Q: What does AMSET without the carriers' screening of phonons (r2SCAN's bands fitted to HSE06's, with spin-orbit coupling) give for (C<sub>5</sub>H<sub>5</sub>NBr)(BF<sub>4</sub>) (space group C2/c, no. 15)?
A: The μ<sub>e</sub> (AMSET, 600 K) is 0.0 cm² V⁻¹ s⁻¹, the peak n-type thermoelectric power factor S²σ at 600 K from AMSET is 0.7 μW/(cm K²), the Seebeck coefficient calculated with AMSET at 600 K and an electron concentration of 10¹⁹ cm⁻³ is -555 uV/K, the peak dimensionless figure of merit for electron carriers at 600 K with an assumed phonon thermal conductivity κ<sub>ph</sub> is 0.04, the AMSET-calculated n-type mobility at 600 K along the axis with the second-highest mobility is 0.0 cm² V⁻¹ s⁻¹ and the inverse electron lifetime due to polar phonons in the impurity-free crystal at 600 K is 1825.3 per ps.

Task: estimate the AMSET without the carriers' screening of phonons (r2SCAN's bands fitted to HSE06's, with spin-orbit coupling) result for Li2MgHfS4 (space group C2/m) (temperature: 600, bands: hse06, carriers: electrons, doping: 19).
Answer: μ<sub>e</sub> (AMSET, 600 K) 9 cm² V⁻¹ s⁻¹, AMSET-calculated n-type mobility at 600 K along the axis with the second-highest mobility 5 cm² V⁻¹ s⁻¹, relative contribution of polar optical phonons to electron scattering in the pure crystal at 600 K 97 %, inverse electron lifetime due to polar phonons in the impurity-free crystal at 600 K 331.1 per ps, AMSET carrier mobility at an n-type doping level of 10¹⁹ cm⁻³ and T = 600 K 9 cm² V⁻¹ s⁻¹ and σ (AMSET, n<sub>e</sub> = 10¹⁹ cm⁻³, T = 600 K) 14 S/cm